First-principles data

## lead bismuth selenide (PbBi₂Se₄) (space group R3̄m, no. 166)
rev-vdW-DF2 results
unit-cell volume (hexagonal axes): 610.3 Å³
number of formula units Z: 3
volume per atom: 29.06 Å³

## Cd₆S₂Se₃Te (space group P3m1, no. 156)
PET-MAD-S 1.6 (machine-learned potential) results
volume of the conventional unit cell (Z = 1): 342.9 Å³
volume per atom: 28.57 Å³

## copper aluminium disulphide (space group Cmmm, no. 65)
DFT-r2SCAN results
unit-cell volume (Z = 4): 309.4 Å³

## thorium protactinium telluride (ThPa₂Te₉) (space group Pbcn, no. 60)
optB86b-vdW results
cell volume V (48 atoms): 1618 Å³

## intermetallic Hf₂Au₄Cd₃ (space group P3̄m1, no. 164)
DFT-r2SCAN results
conventional cell volume (9 atoms): 171.9 Å³

## yttrium carbide (Y₄C₇) (space group P2₁/c, no. 14)
DFT-r2SCAN results
volume of the unit cell (44 atoms): 636.7 Å³

## plumbic oxide (space group P3̄m1, no. 164)
DFT-r2SCAN results
volume of the unit cell (3 atoms): 45.51 Å³
volume per atom: 15.17 Å³

## Na3As-type trirubidium antimonide
r²SCAN+rVV10 results
volume of the unit cell: 383.1 Å³
number of formula units Z: 2